Simulation summary

SiGe [Pmma]; PET-OMAD-S (machine-learned potential); unit cell volume 84.95 Å³; number of formula units Z 2
GdMn$_{3}$Pb$_{2}$ [P6/mmm]; PBE+U; cell volume 389.5 Å³; number of formula units Z 3
Ca8Te3SeH8 [C2/m]; SevenNet-0 (machine-learned potential); unit-cell volume (40 atoms) 741.4 Å³
Y2Pd2O7 [Fd-3m]; r²SCAN+rVV10; cell volume V (Z = 8) 1035 Å³
Pb$_{2}$HfSnO$_{6}$ [P4mm]; LAK; unit cell volume (Z = 1) 141.9 Å³
KLuO2 [R-3m]; SevenNet-l3i5 (machine-learned potential); unit cell volume (hexagonal axes, 12 atoms) 185.5 Å³; volume per atom 15.46 Å³
NaAg2InBr6 [R3]; r²SCAN+rVV10; unit cell volume (hexagonal axes) 829.8 Å³; number of atoms in the cell 30; volume per atom 27.66 Å³
La$_{3}$Pt$_{4}$P$_{2}$ [C2/m]; r²SCAN; conventional cell volume (Z = 2) 391.7 Å³; volume per atom 21.76 Å³
elpasolite Cs$_{2}$NaFeCl$_{6}$; LDA; unit cell volume 1005 Å³; number of formula units Z 4; volume per atom 25.13 Å³
Mn$_{17}$Fe$_{12}$ [I$\bar{4}$3m]; r²SCAN; unit cell volume 761.5 Å³; number of atoms in the cell 58; volume per atom 13.13 Å³
CuAu-ordered GaAlAs$_{2}$; GFN1-xTB (tight binding); unit cell volume 91.21 Å³; number of formula units Z 1; volume per atom 22.80 Å³
KMgSbCl$_{6}$ [P312]; WC; unit cell volume (Z = 1) 268.0 Å³
MgSnO3 [R3c]; HSE06; cell volume V (hexagonal axes, 30 atoms) 332.1 Å³; volume per atom 11.07 Å³
Hf$_{2}$TaRh$_{3}$Zn$_{6}$ [Cmm2]; PET-MAD-S 1.6 (machine-learned potential); unit-cell volume 369.0 Å³; number of formula units Z 2; volume per atom 15.38 Å³
L21 Ni$_{2}$HfAl; HSE06; volume of the unit cell 221.9 Å³; number of atoms in the cell 16
V$_{8}$Ru [R$\bar{3}$]; r²SCAN; unit cell volume (hexagonal axes) 356.4 Å³; number of formula units Z 3; volume per atom 13.20 Å³
InAlPBi [P2221]; LDA; cell volume V (8 atoms) 218.7 Å³; volume per atom 27.34 Å³
Pb$_{2}$(CN$_{2}$)S [C2/m]; r²SCAN+rVV10; unit cell volume (24 atoms) 481.7 Å³; volume per atom 20.07 Å³
MgAu$_{2}$ [Fd$\bar{3}$m]; GGA-PBEsol; conventional cell volume (Z = 8) 453.7 Å³
Sr$_{3}$Ga$_{2}$O$_{6}$ [R3c]; r²SCAN; unit-cell volume (hexagonal axes, 198 atoms) 3178 Å³; volume per atom 16.05 Å³
KGd$_{4}$N$_{4}$F [I4/m]; r²SCAN; conventional cell volume (20 atoms) 323.4 Å³
Sc2HfZn [P4/mmm]; r²SCAN; cell volume V 83.64 Å³; number of formula units Z 1; volume per atom 20.91 Å³
NaLi$_{3}$S$_{2}$ [P$\bar{4}$m2]; r²SCAN; unit cell volume 104.3 Å³; number of formula units Z 1; volume per atom 17.39 Å³
YScCSe [P$\bar{6}$m2]; HISS; conventional cell volume 145.2 Å³; number of formula units Z 2; volume per atom 18.15 Å³
Zr$_{3}$Si$_{2}$S [Pmmn]; r²SCAN; unit cell volume 212.8 Å³; number of atoms in the cell 12
PtPdCo$_{2}$Ni$_{2}$ [Imm2]; r²SCAN+rVV10; unit cell volume 145.7 Å³; number of atoms in the cell 12
RbTaSI$_{4}$ [C2]; LDA; conventional cell volume 474.6 Å³; number of atoms in the cell 14
Bi2Te [P-3m1]; rev-vdW-DF2; cell volume (Z = 3) 316.8 Å³
ordered TaTe$_{1.75}$S$_{0.25}$ [Pm]; rev-vdW-DF2; unit cell volume (12 atoms) 307.5 Å³; volume per atom 25.63 Å³
InNbS$_{4}$ [Cmmm]; CHGNet 0.3.0 (machine-learned potential); volume of the unit cell 283.6 Å³; number of atoms in the cell 12
NaSbSe$_{2}$ [C2/c]; r²SCAN; cell volume (16 atoms) 437.9 Å³
TiHfMn$_{4}$ [P$\bar{3}$m1]; HSE06; conventional cell volume 154.6 Å³; number of formula units Z 2